## tetragonal La4CmN5 (I4)
r2SCAN results
Cm spin moment magnitude (with SOC): 6.08 μB